Simulation summary

According to DD-RSH-CAM, the Mg_Sc defect in orthorhombic Sc2TeSe2 (space group Immm, No. 71) has a transition level above valence band (0/-1) of 0.00 eV and a transition level below conduction band (0/-1) of 1.52 eV.
According to r2SCAN with HSE06 band edges, the V_Se defect in chalcopyrite AlCuSe2 has a transition level above valence band (+2/0) of 0.47 eV, a transition level below conduction band (+2/0) of 1.81 eV, a transition level above valence band (0/-1) of 1.59 eV, a transition level below conduction band (0/-1) of 0.69 eV, a transition level above valence band (-1/-2) of 2.12 eV and a transition level below conduction band (-1/-2) of 0.16 eV.
At the DD-RSH-CAM level, interstitial H in Sr2GeO4 (space group P21/c) shows a transition level above valence band (+1/-1) of 5.46 eV and a transition level below conduction band (+1/-1) of 2.03 eV.
At the r2SCAN with HSE06 band edges level, the Co_Cu defect in tetragonal AlInCu2S4 (space group I-4, No. 82) (crystallographic site 2a located at 0, 0, 0) (remark: further charges may be stable) shows a transition level above valence band (+1/0) of 1.26 eV and a transition level below conduction band (+1/0) of 0.80 eV.